Simulation summary

When the (110) surface of SrAg2MnV2O8 [C2/c] (ending in O (out of AgVO2) over O, AgO, V, AgVO (out of AgVO2) and O) is calculated with r2SCAN+U, the outer atoms move out from slab middle (O) is -0.12 Å. When the (001) surface of BaIrO3 [#15] (outermost layer half a plane of Ir, subsurface O) is calculated with DFT (r2SCAN), the outer atoms move out from slab middle (Ir) is -0.81 Å. We ran DFT (r2SCAN) on the (100) surface of MnPd2As [#225] (outermost layer half a plane of MnAs, subsurface 2 Pd) and found that its outer atoms move out from slab middle (Mn) is -0.47 Å and its outer atoms move out from slab middle (As) is -0.25 Å. When the (01-1) surface of Cu2WO4 [P-1] (ending in half a plane of Cu over O) is calculated with DFT (r2SCAN), the outer atoms move out from slab middle (Cu) is -0.66 Å. When the (10-1) surface of Tl2Te3 [#15] (outermost layer Te, subsurface Tl) is calculated with r2SCAN+rVV10, the outer atoms move out from slab middle (Te) is -0.09 Å. When the (103) surface of BiOSe [I4/mmm] (ending in half a plane of Bi over OSe) is calculated with DFT (r2SCAN), the outer atoms move out from slab middle (Bi) is -0.17 Å. When the (001) surface of NaCrF6 [#62] (outermost layer F, subsurface 2 F and Cr) is calculated with r2SCAN+U, the outer atoms move out from slab middle (F) is -0.03 Å. We ran r2SCAN+U+rVV10 on the (11-20) surface of CsNiBr3 [#194] (outermost layer Br, subsurface CsNiBr) and found that its outer atoms move out from slab middle (Br) is -0.07 Å. When the (100) surface of calcium ferrite-type CaAl2O4 [Pnma] (ending in Ca over O) is calculated with DFT (r2SCAN), the outer atoms move out from slab middle (Ca) is -0.17 Å. When the (100) surface of HfAu4Zn [#12] (outermost layer Au, subsurface Au and HfZn) is calculated with DFT (r2SCAN), the outer atoms move out from slab middle (Au) is -0.05 Å. When the (010) surface of CrB-type ScGa (outermost layer Sc, subsurface Ga) is calculated with DFT (r2SCAN), the outer atoms move out from slab middle (Sc) is -0.12 Å. When the (001) surface of YMg10Ag2 [#69] (outermost layer half a plane of Mg, subsurface 2 Mg and 2 Mg) is calculated with DFT (r2SCAN), the outer atoms move out from slab middle (Mg) is -0.48 Å. We ran DFT (r2SCAN) on the (10-11) surface of HgIn [#166] (outermost layer half a plane of In, subsurface Hg) and found that its outer atoms move out from slab middle (In) is -0.33 Å. When the (010) surface of BaCu4S3 [Cmcm] (ending in Ba over 2 S) is calculated with DFT (r2SCAN), the outer atoms move out from slab middle (Ba) is -0.99 Å. When the (001) surface of II-Ni4Nb2O9 (outermost layer half a plane of Ni, subsurface O, O, O, Nb, Ni, 3 O, Ni, Nb, O, O, O and 2 Ni) is calculated with r2SCAN+U, the outer atoms move out from slab middle (Ni) is -0.51 Å. When the (010) surface of SrCaCuSi3 [#69] (outermost layer half a plane of SrCa, subsurface CuSi3) is calculated with DFT (r2SCAN), the outer atoms move out from slab middle (Sr) is -0.18 Å and the outer atoms move out from slab middle (Ca) is -0.50 Å. We ran DFT (r2SCAN) on the (001) surface of Hf2Co2Ir2GaAl [P-4m2] (ending in half a plane of HfGa over CoIr) and found that its outer atoms move out from slab middle (Hf) is -0.20 Å and its outer atoms move out from slab middle (Ga) is -0.19 Å. When the (100) surface of CuIn2PS2 [I-4m2] (ending in CuIn2PS2 over CuIn2PS2) is calculated with DFT (r2SCAN), the outer atoms move out from slab middle (Cu) is -0.53 Å, the outer atoms move out from slab middle (In) is -0.46 Å and the outer atoms move out from slab middle (P) is 0.34 Å. We ran DFT (r2SCAN) on the (100) surface of YbNi4Cd [#216] (outermost layer half a plane of Cd, subsurface 2 Ni) and found that its outer atoms move out from slab middle (Cd) is -0.07 Å. We ran DFT (r2SCAN) on the (011) surface of ZrNF [P21/c] (ending in F over ZrN2) and found that its outer atoms move out from slab middle (F) is -0.21 Å. When the (010) surface of UO2Br [#63] (outermost layer Br, subsurface UO) is calculated with r2SCAN+rVV10, the outer atoms move out from slab middle (Br) is 0.01 Å. When the (110) surface of La2NCl3 [#72] (outermost layer half a plane of Cl, subsurface Cl) is calculated with DFT (r2SCAN), the outer atoms move out from slab middle (Cl) is -0.18 Å. When the (110) surface of ε-Cu3Sn [#63] (outermost layer half a plane of Cu, subsurface Cu (out of CuSn), CuSn, 2 Cu, Sn (out of CuSn), half a plane of Cu and CuSn) is calculated with DFT (r2SCAN), the outer atoms move out from slab middle (Cu) is -0.34 Å. We ran DFT (r2SCAN) on the (11-20) surface of Ni2Ga [#194] (outermost layer Ni2Ga, subsurface Ni2Ga) and found that its outer atoms move out from slab middle (Ga) is 0.15 Å.